- MgCd4S5 in I-4, tetragonal, Li_Cd defect: r2SCAN+rVV10 with HSE06 band edges (+/0) level relative to the valence band maximum 0.40 eV, (+/0) level's depth below the conduction band minimum 2.18 eV, (0/−) level relative to the valence band maximum 0.49 eV, (0/−) level's depth below the conduction band minimum 2.10 eV